First-principles data

r2SCAN gives Sr2Zn4InGe3 (#115) an interband ε2 at 3 eV of 21 and an interband ε2 at 5 eV of 6.2.

r2SCAN predicts that TiV2Rh (#216) has a K0 of 164 GPa.

a learned potential gives amorphous Si0.71Ta0.29O1.48N0.44 a ρ_mass of 4.015 g/cm^3, an atom density of 69.076 atoms/nm³ and a mean coordination number (CN) of cations of 4.305.

HSE06 predicts that Ca3MoO6 (#148) has a computed band-gap energy of 4.02 eV.